Calculated properties

We ran DFT (r2SCAN) on K3Mn2O8 [R-3m, no. 166] and found that its theoretical density is 2.95 g/cc, its cohesive energy is 4.17 eV/atom and its total density of states (TDOS) at EF is 0.49 per eV per atom. When ordered W0.25Mo0.75Te2 [Pm, no. 6] (under biaxial strain of +3% in the (001) plane) is calculated with PBE+D3(BJ), the mean density of states in a window of roughly ±0.4 eV centred on EF is 0.384 states/eV per atom, the energy relative to the unstrained structure is 20.55 meV/atom and the half-trace of the in-plane stress tensor (compression negative) is 4.531 GPa. When Bi2Th5S13 [P-3m1] is calculated with hybrid DFT (HSE06), the calculated smallest direct band-gap energy Eg,dir is 1.54 eV. We ran r²SCAN+rVV10 on Hg5As2I4 [P21] and found that its conduction-band effective mass is 0.12 m_0. We ran SCAN on N substituting for C (site 2 of 4) in ZrTa2C3 [P-3m1] (1 in 18) and found that its mean density of states in a window of roughly ±0.4 eV centred on EF is 0.266 states/eV per atom. We ran DFT (r2SCAN) on B6EuNbSc [P6mm, no. 183] and found that its theoretical density is 6.19 g/cc, its cohesive energy is 6.22 eV/atom and its total density of states (TDOS) at EF is 0.47 per eV per atom. We ran DFT (r2SCAN) on Au2SnTh2 [Cmmm, no. 65] and found that its V/N is 24.9 A^3/atom. When Li2WO4 [R-3] is calculated with DFT (r2SCAN), the theoretical density is 4.60 g/cc, the E_compound − E_competing phases is -33 meV/atom and the cohesive energy is 5.63 eV/atom.